Calculated properties

CrNiTlCl6 [P312] was studied in r2SCAN+U+rVV10, where its mean atomic volume equals 25.8 A^3/atom.
Within r2SCAN, Y3Zn2Al [P4/mmm] is found to have a mean atomic volume of 22.9 A^3/atom.
C18H10F2N2Se4 [P-1] was studied in r2SCAN+D3(BJ), where its mean atomic volume equals 11.3 A^3/atom.
K4SiGeAs4 [I222] was studied in HSE06, where its mean atomic volume equals 30.6 A^3/atom.